First-principles data

Calculations on In₃SbSeS (space group Cmcm) with TM (remark: doubtful: it includes the strain energy of another functional's geometry) yield an energy of mixing ΔE_mix (reference states: In₃SbSe₂ and In₃SbS₂, both in space group I4/mmm) of 0.193 meV per atom.